PbSi₇P₁₀ [P1, triclinic] by r²SCAN => EFG Vzz (Pb) 47.5 ×10²¹ V/m², quadrupole asymmetry parameter for lead 0.48
Y5ZrN6 [C2/m] by r²SCAN => EFG Vzz (Zr) 0.15 ×10²¹ V/m², quadrupole asymmetry parameter for zirconium 0.37, absolute value of the nuclear quadrupole coupling constant of zirconium 0.617 MHz, highest nuclear quadrupole resonance frequency of zirconium 0.181 MHz